At the PBE0 level, substitutional As on the Ge site neighboring a Ge vacancy in rutile germania in P4₂/mnm (remark: As_Ge–v_Ge(+1) can rearrange into a lower defect; the host may rearrange around As_Ge–v_Ge(+1); As_Ge–v_Ge can rearrange into a lower defect; v_Ge(0) can rearrange into a lower defect; the host may rearrange around v_Ge(0); v_Ge can rearrange into a lower defect) shows a binding energy of the complex for As_Ge⁺¹ + V_Ge⁰ -> (As_Ge–V_Ge)⁺¹ (positive = bound) of 0.41 eV.